Computed values

| Compound | Space group | System | Functional | Result |
|---|---|---|---|---|
| SrMg4PbSb2 | R-3m | no spin | r²SCAN | volume 29 Å³ per atom |
| Li2ScRhSi2 | Pmn21 | - | GGA-PBEsol | energy of formation -0.6 eV per atom |
| CuAlSe2 (copper aluminium diselenide) | Amm2 | freestanding sheet, 1 layer | rev-vdW-DF2 | cleavage energy 0.3 J/m² |
| CrAg2Cs3Te3 | P4/nmm | - | r²SCAN | volume 36 Å³ per atom |
| ScSe (scandium monoselenide) | P63/mmc | - | r2SCAN+rVV10 | density 5.03 g/cm³; cohesive energy 5.22 eV/atom; states at Fermi level 0.281 per eV per atom |
| MgMnO3 | Pnma | - | GGA-PBE | computed band gap 0.9 eV |
| ReLaSi | P4/nmm | - | r²SCAN | density 8.81 g/cm³; cohesive energy 5.76 eV/atom; states at Fermi level 0.771 per eV per atom |
| In2BaGeTe6 | I422 | - | r2SCAN+rVV10 | energy of formation -0.6 eV per atom |